{"compound": "Ag2Cu2O3", "space_group": "I41/amd", "method": "r2SCAN", "mean phonon frequency (Ag) [cm-1]": 106, "mean phonon frequency (Cu) [cm-1]": 213, "mean phonon frequency (O) [cm-1]": 442}
{"compound": "SrSn(PO4)2", "space_group": "C2/c", "method": "r2SCAN", "mean phonon frequency (Sr) [cm-1]": 121, "mean phonon frequency (Sn) [cm-1]": 214, "mean phonon frequency (P) [cm-1]": 649, "mean phonon frequency (O) [cm-1]": 515}